We ran PET-OMAD-S (machine-learned potential) on monoclinic Pb$_2$Ge$_2$PAs$_3$ (C2, no. 5) (on the lattice of Cd2Ge2PAs3) and found that its wavenumber of the lowest-lying optical phonon at the Brillouin zone centre (negative if imaginary) is 28.12 cm-1.

When stannite Cu$_2$HgSiTe$_4$ (+0.8% uniaxial strain along [100]) is calculated with DFT (r2SCAN), the wavenumber of the lowest-lying optical phonon at the Brillouin zone centre (negative if imaginary) is 36.00 cm-1.